{"compound": "orthorhombic Ti2Bi3Sb", "space_group": "#42", "method": "DFT-r2SCAN", "stiffness matrix element C44 [GPa]": 64.4, "stiffness matrix element C55 [GPa]": 29.3, "stiffness matrix element C66 [GPa]": 29.0}
{"compound": "monoclinic Sr2Cu2TeO6Br2", "space_group": "#14", "method": "r2SCAN+U", "energy above the convex hull [meV/atom]": 0.0, "volumetric mass density [g/cm^3]": 4.93, "DFT+SOC formation energy [eV per atom]": -1.773}
{"compound": "amorphous Y0.8Ta0.2O1.7 on GaN", "method": "dielectric-dependent PBE0", "remark": "a learned potential made the glass", "calculated Eg (insulator) [eV]": 5.838}
{"compound": "monoclinic tellurium tetrabromide", "space_group": "#15", "method": "r2SCAN+rVV10", "average Te Bader charge [e]": 1.42, "average Br Bader charge [e]": -0.36}
{"compound": "monoclinic cobalt arsenic sulfide", "space_group": "#14", "system": "cell parameters taken from CoPS", "method": "DFT-r2SCAN", "mean nearest-neighbour distance [Å]": 2.195, "average distance from the As site to its 4 nearest neighbors [Å]": 2.270}
{"compound": "tetragonal Co2PdPt3", "space_group": "#123", "method": "DFT-r2SCAN", "N(EF) including spin-orbit coupling [per eV per atom]": 0.80}
{"compound": "tetragonal dipotassium tellurate", "space_group": "#139", "method": "DFT-r2SCAN", "remark": "without LO-TO splitting", "highest Γ-point phonon frequency [cm-1]": 738}
{"compound": "monoclinic ZnCrF5", "space_group": "#15", "method": "r2SCAN+U", "energy above the convex hull [meV/atom]": 48, "volumetric mass density [g/cm^3]": 4.15}